At the r2SCAN+rVV10 level, hexagonal Ba₃Ca₃TlBi₂ [P6̄2m, #189] shows a total magnetic moment per formula unit of 0.96 μB.
At the vdW-DF-C09 level, Ti4CrMoCo2 [P4/mmm] (remark: another spin order may be lower) shows a total magnetic moment per formula unit of 1.08 μB.
At the r2SCAN meta-GGA level, monoclinic Ca₂PdZrO₆ [P2₁, #4] shows a total magnetic moment per formula unit of 0.00 μB.
According to HSE06 hybrid DFT, monoclinic Co₂PtNi₈ [C2/m, #12] (remark: doubtful: the cells may be in different spin or electronic states, so their differences needn't come from the stated change) has a total magnetic moment per formula unit of 10.60 μB.
According to rVV10, orthorhombic chromium(II) chloride (CrCl₂) [Pnnm, #58] (remark: in its own antiferromagnetic order) has a total magnetic moment per formula unit of 0.00 μB.
At the r2SCAN meta-GGA level, rhombohedral VMn₁₁Ga₂Al₂ [R3̄m, #166] shows a total magnetic moment per formula unit of 16.05 μB.
At the DFT (PBE) level, VMoSTe3 [P3m1] (remark: another spin order may be lower) shows a total magnetic moment per formula unit of 0.95 μB.
At the r2SCAN+U level, tetragonal Rb₂U₃O₁₀ [I4/mmm, #139] shows a total magnetic moment per formula unit of 0.00 μB.
According to r2SCAN meta-GGA, C15 YFe₂ [Fd3̄m, #227] has a total magnetic moment per formula unit of 3.70 μB.
At the r2SCAN meta-GGA level, monoclinic AcAlSi [C2/m, #12] shows a total magnetic moment per formula unit of 0.00 μB.
According to r2SCAN meta-GGA, Ca2MgMoO6 [P21/c] has a total magnetic moment per formula unit of 0.00 μB.
At the r2SCAN+rVV10 level, monoclinic YPuI₆ [C2, #5] shows a total magnetic moment per formula unit of 5.00 μB.
At the r2SCAN+rVV10 level, tetragonal Ca₄In₂O [I4₁/amd, #141] shows a total magnetic moment per formula unit of 0.00 μB.
At the DFT (PBE) level, Nb5C4S [R-3m] shows a total magnetic moment per formula unit of 0.00 μB.
According to r2SCAN+rVV10, triclinic Cs₃RbTe₃S₃ [P1, #1] has a total magnetic moment per formula unit of 0.00 μB.
At the r2SCAN meta-GGA level, SrZrO3 [Pnma] shows a total magnetic moment per formula unit of 0.00 μB.
At the r2SCAN+rVV10 level, rhombohedral Ba₂RhNi [R3m, #160] shows a total magnetic moment per formula unit of 0.66 μB.
According to r2SCAN meta-GGA, cubic nickel trifluoride (NiF₃) [Pm3̄m, #221] (remark: doubtful; another spin order may be lower) has a total magnetic moment per formula unit of 1.0 μB.
According to r2SCAN+rVV10, rhombohedral Bi₂GeS₄ [R3m, #160] has a total magnetic moment per formula unit of 0.00 μB.
At the DFT (PBE) level, hexagonal KYCr₂O₆ [P6̄m2, #187] (remark: another spin order may be lower) shows a total magnetic moment per formula unit of 2.97 μB.
At the OFR2 level, TiCo2In [Fm-3m] (remark: other calculations of this phase find no net moment) shows a total magnetic moment per formula unit of 1.05 μB.
At the r2SCAN meta-GGA level, rhombohedral W₂Se₃S [R3m, #160] shows a total magnetic moment per formula unit of 0.00 μB.
According to HSE06 hybrid DFT, hexagonal CaLaGdCu₆ [P6/mmm, #191] (remark: another spin order may be lower) has a total magnetic moment per formula unit of 7.77 μB.
At the r2SCAN+rVV10 level, tetragonal FeIr₈ [I4/mmm, #139] shows a total magnetic moment per formula unit of 1.95 μB.